beryllium aluminate (space group Fd$\bar{3}$m, no. 227) by DFT (r2SCAN) => self-trapping energy for holes 0.65 eV, single-particle level of the hole polaron measured from the VBM 2.12 eV
Rh$_3$CuIn$_2$ (space group P4/mmm, no. 123) by DFT (r2SCAN) => bandwidth of hyperbolic dispersion 0.00 eV, average interband ε₂ between 800 and 2500 nm 31
wurtzite beryllium sulfide (space group P6$_3$mc, no. 186), external pressure of 3 GPa by DFT (r2SCAN) (remark: without LO-TO splitting) => highest optical phonon frequency at Γ 626 1/cm
Cu3Cr8SnS16 (space group R3m), at 300 K by DFT (r2SCAN) => median mean free path (MFP) of heat-conducting phonons 130 nm, median group speed of heat-conducting phonon modes 3.0 km/s, median lifetime of heat-carrying phonons 38 ps